Simulation summary

crystal & space group & system & theory & remark & result \\
\hline
Co-Pt-Zn compound Co$_{2}$Pt$_{3}$Zn & P4/mmm & - & r2SCAN meta-GGA & - & energy above hull 19 meV/atom; cohesive energy 4.94 eV/atom; states at Fermi level 0.55 per eV per atom; unenhanced Sommerfeld coefficient 7.80 mJ/(mol K²); density 15.58 g/cm³; formation energy with spin-orbit coupling -0.266 eV/atom \\
Nb-Mo-Co compound Nb$_{2}$MoCo & P4/mmm & - & r2SCAN meta-GGA & - & energy above hull 29 meV/atom; cohesive energy 5.91 eV/atom; states at Fermi level 0.58 per eV per atom; unenhanced Sommerfeld coefficient 5.48 mJ/(mol K²); density 9.01 g/cm³ \\
Co-Pt-Ni compound CoPt$_{3}$Ni$_{2}$ & C2/m & - & PBEsol+DMFT & - & electronic heat capacity coefficient γ 63.96 mJ/(mol K²) \\
Pu$_{7}$GeCl$_{12}$ & R$\bar{3}$ & - & r2SCAN+U & - & energy above hull 0.0 meV/atom; states at Fermi level 0.61 per eV per atom; unenhanced Sommerfeld coefficient 28.8 mJ/(mol K²); density 5.52 g/cm³; states at Fermi level with spin-orbit coupling 0.64 per eV per atom \\
Zr-Ir-Ni-Sn compound ZrIrNiSn & R3m & uniaxial strain ε = +2.4% along [11$\bar{2}$0] & PBEsol+DMFT & - & electronic heat capacity coefficient γ 10.268 mJ/(mol K²) \\
Sr-Pd-Sn compound Sr$_{2}$Pd$_{4}$Sn$_{3}$ & Cmce & - & r2SCAN meta-GGA & - & energy above hull 31 meV/atom; cohesive energy 4.02 eV/atom; states at Fermi level 0.43 per eV per atom; unenhanced Sommerfeld coefficient 9.09 mJ/(mol K²); density 8.05 g/cm³; formation energy with spin-orbit coupling -0.710 eV/atom \\
YMn2Al10 & Cmcm, No. 63 & - & r2SCAN meta-GGA & - & energy above hull 0.0 meV/atom; cohesive energy 3.87 eV/atom; states at Fermi level 0.37 per eV per atom; unenhanced Sommerfeld coefficient 11.3 mJ/(mol K²); density 3.72 g/cm³ \\
amorphous Hf85Sc15 oxynitride with 50% N & - & - & r2SCAN+rVV10 & a learned potential made the glass & vibrational entropy at 300 K 2.47 k_B per atom; zero-point energy 67.7 meV/atom \\